Simulation summary

[r²SCAN] amorphous Zr55Ta25Si20 (remark: a learned potential made the glass; this method failed its lab check): total thermal conductivity at 300 K = 4.59 W/(m K), electronic thermal conductivity at 300 K = 4.11 W/(m K), vibrational thermal conductivity at 300 K = 0.47 W/(m K)
[r²SCAN] a-MoSi (atomic ratio Mo:Si = 74:26) (remark: a learned potential made the glass; this method failed its lab check): total thermal conductivity at 300 K = 5.55 W/(m K), electronic thermal conductivity at 300 K = 4.86 W/(m K), vibrational thermal conductivity at 300 K = 0.69 W/(m K)
[r²SCAN] a-CaZrMgB (atomic ratio Ca:Zr:Mg:B = 68:20:5:7) (remark: a learned potential made the glass; the alloy has partly unmixed; this method failed its lab check): total thermal conductivity at 300 K = 6.61 W/(m K), electronic thermal conductivity at 300 K = 6.23 W/(m K), vibrational thermal conductivity at 300 K = 0.38 W/(m K)
[r²SCAN] a-W4La (remark: a learned potential made the glass; the alloy has partly unmixed; this method failed its lab check): total thermal conductivity at 300 K = 5.32 W/(m K), electronic thermal conductivity at 300 K = 4.93 W/(m K), vibrational thermal conductivity at 300 K = 0.38 W/(m K)